First-principles data

Cs2PdI6 (Fm-3m) by GGA-PBEsol → cell volume V 1398 Å³, number of atoms in the cell 36
SrBaTi2O6 (P4/mmm, #123) by rigid-ion Morse (force field) → cell volume V 124.5 Å³, number of formula units Z 1
Ag3AuZn2O8 (P-1) by GGA-PBEsol → cell volume V (Z = 1) 163.0 Å³, volume per atom 11.65 Å³
TiRh4Zn2Mg (P4/mmm, #123) by PET-OMat-S (machine-learned potential) → cell volume V 114.3 Å³, number of atoms in the cell 8
LuYRu2Si2 (P4mm, #99) by GGA-PBEsol → cell volume V (Z = 1) 109.9 Å³
Bi2Se3 (bismuth selenide) (P-3m1, #164) by r2SCAN+D4 → cell volume V 148.7 Å³, number of atoms in the cell 5
Zr5Ru4In (P4/mmm) by HSEsol+SOC → cell volume V (Z = 1) 176.9 Å³
Re2SSe3 (P-1, #2) by HSE06+D3 → cell volume V 241.5 Å³, number of formula units Z 2
Ca2(O2)Cl2 (C2/m, #12) by r2SCAN+rVV10 → cell volume V (12 atoms) 230.6 Å³, volume per atom 19.22 Å³
Ca2PdF6 (Cmce, #64) by r2SCAN+rVV10 → cell volume V (Z = 4) 477.7 Å³
Ta5Nb3N8 (Amm2, #38) by HSE → cell volume V 335.3 Å³, number of formula units Z 2
BiTh3Se4Br (Pm) by HSEsol → cell volume V (9 atoms) 235.8 Å³